Within r²SCAN, MnFe4Co5 (P4/m) is found to have a magnetic moment of 23.85 μB per formula unit.

Within HSEsol, Ag$_{2}$ZrS$_{3}$ (C2/m) is found to have a magnetic moment of 0.00 μB per formula unit.

Mo$_{3}$Cr$_{2}$C$_{2}$N$_{3}$ (I4mm) was studied in MS1 (remark: doubtful; another spin order may be lower), where its magnetic moment equals 4.1 μB per formula unit.

Within r²SCAN, CaMgMnBi2 (P-3m1) is found to have a magnetic moment of 0.00 μB per formula unit.

Ni3Ag (C2/m) was studied in HSEsol (remark: another spin order may be lower), where its magnetic moment equals 2.57 μB per formula unit.

Within HISS, Pt4NiAl2Co3 (Amm2) (remark: another spin order may be lower) is found to have a magnetic moment of 7.49 μB per formula unit.

Within r²SCAN, Bi4Ga2O9 (P21/c) is found to have a magnetic moment of 0.00 μB per formula unit.

La5CeP6 (C2/m) was studied in r2SCAN+rVV10, where its magnetic moment equals 0.78 μB per formula unit.

Within TM, C38-type MnAlGe is found to have a magnetic moment of 2.10 μB per formula unit.

Sc$_{4}$Se$_{4}$S (I4/m) was studied in GGA-PBEsol, where its magnetic moment equals 0.00 μB per formula unit.

Within r2SCAN+U, Na$_{3}$CoF$_{6}$ (P2$_{1}$/c) (remark: the magnetic order is undecided) is found to have a magnetic moment of 0.00 μB per formula unit.

Zr$_{6}$MnZn$_{5}$ (P4/mmm) was studied in r²SCAN (remark: the magnetic order is undecided), where its magnetic moment equals 0.00 μB per formula unit.

Sc$_{3}$Se (P$\bar{6}$m2) was studied in r²SCAN, where its magnetic moment equals 1.75 μB per formula unit.

Mn$_{2}$CoZn (P4mm) was studied in WC, where its magnetic moment equals 6.62 μB per formula unit.

Within PBE+U, Eu$_{2}$Mo$_{3}$Re (P6$_{3}$/mmc) (remark: another spin order may be lower) is found to have a magnetic moment of 14.14 μB per formula unit.

CsCuTeS$_{3}$ (P2$_{1}$3) was studied in r2SCAN+rVV10, where its magnetic moment equals 0.00 μB per formula unit.

Within r²SCAN, Mg$_{2}$Mo$_{3}$O$_{11}$ (P3) is found to have a magnetic moment of 0.00 μB per formula unit.

Sc$_{4}$CoNi$_{3}$ (P4/mmm) was studied in GGA-PBEsol, where its magnetic moment equals 0.36 μB per formula unit.

Within r²SCAN, Ti$_{2}$IrCo$_{2}$PtAl$_{2}$ (P$\bar{4}$m2) is found to have a magnetic moment of 3.00 μB per formula unit.

Within HSE, MgCdBr$_{4}$ (R$\bar{3}$m) is found to have a magnetic moment of 0.00 μB per formula unit.

Cs$_{2}$CoO$_{3}$ (P2$_{1}$/m) was studied in r2SCAN+U, where its magnetic moment equals 0.00 μB per formula unit.

Within r2SCAN+rVV10, Ba$_{2}$GeS$_{4}$ (Pnma) is found to have a magnetic moment of 0.00 μB per formula unit.

Within r2SCAN+rVV10, MnPdSeS$_{3}$ (Cm) (remark: another spin order may be lower) is found to have a magnetic moment of 2.86 μB per formula unit.

Within r²SCAN, BaCoZnAs$_{2}$ (Imma) is found to have a magnetic moment of 0.00 μB per formula unit.

Within r²SCAN, Mg2HfTi2CN4 (R3m) is found to have a magnetic moment of 0.00 μB per formula unit.

Cs$_{2}$ZnSn (Cmcm) was studied in r²SCAN, where its magnetic moment equals 0.00 μB per formula unit.

Within rVV10, CoSi$_{4}$O$_{10}$ (P4/ncc) (remark: another spin order may be lower) is found to have a magnetic moment of 3.0 μB per formula unit.

Within r²SCAN, GeNbTe6 (Pm) is found to have a magnetic moment of 0.00 μB per formula unit.

TiCoPtZn (F$\bar{4}$3m) was studied in LDA (remark: not the ground state), where its magnetic moment equals 0.59 μB per formula unit.

Within GGA-PBE, Mn4CAs2 (P-62m) (remark: another spin order may be lower) is found to have a magnetic moment of 7.97 μB per formula unit.

IrPt4Ag3 (P3m1) was studied in GGA-PBEsol (remark: doubtful), where its magnetic moment equals 0.21 μB per formula unit.

Within GGA-PBEsol, MnCo$_{8}$Ni (P3m1) (remark: doubtful; another spin order may be lower) is found to have a magnetic moment of 11.15 μB per formula unit.